Computed values

lanthanum chromium borate (LaCr3(BO3)4) (No. 155) by r²SCAN+U -> heat capacity at constant volume (50 K) 30 J/(mol K), heat capacity at constant volume (100 K) 102 J/(mol K), heat capacity at constant volume (200 K) 228 J/(mol K), heat capacity at constant volume (298 K) 306 J/(mol K), heat capacity at constant volume (600 K) 420 J/(mol K), heat capacity at constant volume (1000 K) 466 J/(mol K)
rubidium chromate (Rb2CrO4) (No. 62) by DFT (r2SCAN) -> heat capacity at constant volume (50 K) 58.8 J/(mol K), heat capacity at constant volume (100 K) 91.0 J/(mol K), heat capacity at constant volume (200 K) 120.4 J/(mol K), heat capacity at constant volume (298 K) 137.2 J/(mol K), heat capacity at constant volume (600 K) 160.3 J/(mol K), heat capacity at constant volume (1000 K) 168.7 J/(mol K)
tetragonal calcium tungstate (CaWO4) by DFT (r2SCAN) -> heat capacity at constant volume (50 K) 21.0 J/(mol K), heat capacity at constant volume (100 K) 52.8 J/(mol K), heat capacity at constant volume (200 K) 91.8 J/(mol K), heat capacity at constant volume (298 K) 112.2 J/(mol K), heat capacity at constant volume (600 K) 136.2 J/(mol K), heat capacity at constant volume (1000 K) 144.6 J/(mol K) [measured: heat capacity 113.23 J/(mol K) (298 K)]
ZrMnO3 (No. 161) by r²SCAN+U -> heat capacity at constant volume (50 K) 13.0 J/(mol K), heat capacity at constant volume (100 K) 41.5 J/(mol K), heat capacity at constant volume (200 K) 81.5 J/(mol K), heat capacity at constant volume (298 K) 100.0 J/(mol K), heat capacity at constant volume (600 K) 117.5 J/(mol K), heat capacity at constant volume (1000 K) 122.0 J/(mol K)
HoPdBi (F-43m) by DFT (r2SCAN) -> heat capacity at constant volume (50 K) 37.2 J/(mol K), heat capacity at constant volume (100 K) 61.2 J/(mol K), heat capacity at constant volume (200 K) 71.1 J/(mol K), heat capacity at constant volume (298 K) 73.2 J/(mol K), heat capacity at constant volume (600 K) 74.4 J/(mol K), heat capacity at constant volume (1000 K) 74.7 J/(mol K)
defect chalcopyrite cobalt thiogallate (CoGa2S4) by DFT (r2SCAN) -> heat capacity at constant volume (50 K) 35.7 J/(mol K), heat capacity at constant volume (100 K) 82.6 J/(mol K), heat capacity at constant volume (200 K) 135.8 J/(mol K), heat capacity at constant volume (298 K) 154.7 J/(mol K), heat capacity at constant volume (600 K) 169.4 J/(mol K), heat capacity at constant volume (1000 K) 172.9 J/(mol K)
Mg2Ba2B2TeO10 (No. 64) by DFT (r2SCAN) -> heat capacity at constant volume (50 K) 48 J/(mol K), heat capacity at constant volume (100 K) 122 J/(mol K), heat capacity at constant volume (200 K) 233 J/(mol K), heat capacity at constant volume (298 K) 296 J/(mol K), heat capacity at constant volume (600 K) 374 J/(mol K), heat capacity at constant volume (1000 K) 403 J/(mol K)
Fe2La2S5 (No. 36) by DFT (r2SCAN) -> heat capacity at constant volume (50 K) 59.4 J/(mol K), heat capacity at constant volume (100 K) 134.1 J/(mol K), heat capacity at constant volume (200 K) 191.7 J/(mol K), heat capacity at constant volume (298 K) 208.8 J/(mol K), heat capacity at constant volume (600 K) 220.5 J/(mol K), heat capacity at constant volume (1000 K) 223.2 J/(mol K)
barium tetrafluoroborate (Ba(BF4)2) (No. 12) by DFT (r2SCAN) -> heat capacity at constant volume (50 K) 63 J/(mol K), heat capacity at constant volume (100 K) 109 J/(mol K), heat capacity at constant volume (200 K) 158 J/(mol K), heat capacity at constant volume (298 K) 191 J/(mol K), heat capacity at constant volume (600 K) 241 J/(mol K), heat capacity at constant volume (1000 K) 261 J/(mol K)
DyK3Si2O7 (No. 193) by DFT (r2SCAN) -> heat capacity at constant volume (50 K) 57 J/(mol K), heat capacity at constant volume (100 K) 130 J/(mol K), heat capacity at constant volume (200 K) 203 J/(mol K), heat capacity at constant volume (298 K) 242 J/(mol K), heat capacity at constant volume (600 K) 294 J/(mol K), heat capacity at constant volume (1000 K) 312 J/(mol K)
InSc2S4 (No. 227) by DFT (r2SCAN) -> heat capacity at constant volume (50 K) 37.1 J/(mol K), heat capacity at constant volume (100 K) 93.1 J/(mol K), heat capacity at constant volume (200 K) 144.2 J/(mol K), heat capacity at constant volume (298 K) 159.6 J/(mol K), heat capacity at constant volume (600 K) 170.8 J/(mol K), heat capacity at constant volume (1000 K) 172.9 J/(mol K)
Ba2As2O5 (No. 14) by DFT (r2SCAN) -> heat capacity at constant volume (50 K) 56.7 J/(mol K), heat capacity at constant volume (100 K) 110.7 J/(mol K), heat capacity at constant volume (200 K) 162.0 J/(mol K), heat capacity at constant volume (298 K) 187.2 J/(mol K), heat capacity at constant volume (600 K) 212.4 J/(mol K), heat capacity at constant volume (1000 K) 219.6 J/(mol K)